Calculated properties

Calculations on magnesium monoxide with LDA yield a unit cell volume of 71.85 Å³ and a number of formula units Z of 4.
With PBEsol, we obtain for MoFe₇ in P6̄m2, hexagonal a unit cell volume of 84.67 Å³, a number of formula units Z of 1 and a volume per atom of 10.58 Å³.
Calculations on YSc5N4 in C2/m with r2SCAN+rVV10 yield a unit cell volume (Z = 2) of 295.8 Å³ and a volume per atom of 14.79 Å³.
Calculations on Li2MgBi in P4/mmm with PBE yield a unit cell volume (4 atoms) of 85.11 Å³.
With r2SCAN, we obtain for Pd7Se4 in P21212 a unit cell volume of 386.5 Å³ and a number of atoms in the cell of 22.
With PBEsol, we obtain for Zn₂SSe in P4/mmm, tetragonal a unit cell volume (4 atoms) of 68.54 Å³ and a volume per atom of 17.14 Å³.
With PET-OMAD-S (machine-learned potential), we obtain for Cd₅MgS₄Te₂ in Pmm2, orthorhombic a unit cell volume (Z = 1) of 327.5 Å³.
With r2SCAN, we obtain for Sc2Mg2Ag in I4/mmm a unit cell volume of 219.6 Å³ and a number of atoms in the cell of 10.